DFT results

HSE06 + SOC gives CB electrons in CaCd2P2 in P-3m1, no. 164 a maximum S²σ/τ at 300 K for abs(S) ≥ 100 μV/K of 1.7 ×10¹⁰ W/(m K² s) and a maximum S²σ/τ at 600 K for abs(S) ≥ 100 μV/K of 52 ×10¹⁰ W/(m K² s).
r2SCAN+rVV10 predicts that Rb2KNpCl8 in P2/m, no. 10 has a me*[001] of 26 mₑ.
PET-OMat-S (machine-learned potential) predicts that YCuOS in P4/nmm, no. 129 (at 5 GPa) has a lowest ω_opt(Γ) (< 0 if imaginary) of 72.35 cm-1.
r2SCAN gives Zr5O2N in C2/c, no. 15 an elastic stiffness C11 of 323 GPa, an elastic stiffness C12 of 111 GPa, an elastic stiffness C13 of 117 GPa, an elastic stiffness C22 of 337 GPa, an elastic stiffness C23 of 102 GPa and an elastic stiffness C33 of 325 GPa.
r2SCAN predicts that Mg6AuZn2 in P-3m1, no. 164 has a DOS at the Fermi level (SOC included) of 0.28 per eV per atom.
PBEsol gives Hf2Ir2Co2InSn in P-4m2 a density of states N(E) averaged over approximately EF ± 0.2 eV of 0.711 states/eV per atom, a spin polarization near EF of -14.43 % and a maximum spin magnetic moment on a single atom of 1.029 Bohr magnetons.
r2SCAN gives Y3Ni2Ge4 in C2/m, no. 12 an imaginary dielectric function ε2 (interband only) at 0.5 eV of 50, an imaginary dielectric function ε2 (interband only) at 0.75 eV of 44, an imaginary dielectric function ε2 (interband only) at 1 eV of 26, an imaginary dielectric function ε2 (interband only) at 1.25 eV of 23, an imaginary dielectric function ε2 (interband only) at 1.5 eV of 19 and an imaginary dielectric function ε2 (interband only) at 2 eV of 12.
r2SCAN predicts that Zr2NbGa in P4/mmm, no. 123 has a magnitude of CQ(Nb) of 45.4 MHz, a highest nuclear quadrupole resonance frequency of niobium of 7.56 MHz, an EFG Vzz (Ga) of -4.01 ×10²¹ V/m², an electric field gradient asymmetry η at the gallium nucleus of 0.00, a magnitude of CQ(Ga) of 16.6 MHz and a highest nuclear quadrupole resonance frequency of gallium of 8.28 MHz.
HSE06 gives OsTe2 in Pnnm, no. 58 a high-frequency dielectric constant of 14.5, a refractive index (RI) of 3.80, a birefringence magnitude of 0.405, a sub-gap reflectivity R of 0.341 and an electronic dipole polarizability of 13.6 Å³ per formula unit.
HSE06 predicts that Rb3BrClF in P21/m, no. 11 has a calculated smallest direct band-gap energy Eg,dir of 5.90 eV, a calculated band gap including spin-orbit coupling of 5.76 eV and a calculated SOC-corrected minimum direct gap of 5.76 eV.
r2SCAN predicts that MgHf5Rh6 in Immm, no. 71 has a DOS at the Fermi level (SOC included) of 0.60 per eV per atom and a cohesive energy Ec including the spin-orbit interaction of 6.18 eV/atom.
PBEsol gives the (110) surface of Ni3Cu in P4/mmm (7.0 Å film) a density of states N(E) averaged over approximately EF ± 0.2 eV of 1.607 states/eV per atom, a spin polarization near EF of -71.90 % and a maximum spin magnetic moment on a single atom of 0.721 Bohr magnetons.
r2SCAN+rVV10 with HSE06 band edges gives a Ge vacancy defect (v_Ge) in Ba2GeAs2 in P21/c, no. 14 (in the growth regime where the defect forms most readily) an energy of formation for net charge +2 with the electron chemical potential at the VBM of 0.58 eV, an energy of formation for net charge 0 with the electron chemical potential at the VBM of 1.32 eV, an energy of formation for net charge -2 with the electron chemical potential at the VBM of 2.67 eV, an energy of formation for net charge -3 with the electron chemical potential at the VBM of 3.66 eV and an energy of formation for net charge -4 with the electron chemical potential at the VBM of 4.87 eV.
r2SCAN gives Ca4AuSnN2 in Amm2 a modulus of rigidity of 31.0 GPa, a Young's modulus of 78.4 GPa, a Poisson ratio of 0.27, a crystal density of 4.99 g/cc, a bulk modulus (K) of 55.0 GPa and a universal anisotropy index A^U of 0.49.
MACE-MPA-0 (machine-learned potential) predicts that ordered Sr0.5Ca0.5SnO3 in Imm2, no. 44 (remark: without LO-TO splitting) has a maximum zone-center phonon frequency (no LO-TO splitting) of 702 cm-1.
r2SCAN predicts that Ba2Mg6Si3 in P-62m, no. 189 has an E_form of -0.27 eV/atom.